Calculated properties

monoclinic CaMg3Zn in No. 11, (001) face, slab thickness = 7.8 Å | DFT (PBEsol) (remark: doubtful) | density of states within about 0.2 eV of the Fermi energy: 0.539 states/eV per atom
trigonal F2O6P2Ti in No. 164 | HSE06+BSE | binding energy of the lowest zero-momentum exciton: 1.395 eV | EX (lowest bright state): 3.295 eV | refractive index at 589 nm including excitonic effects: 1.849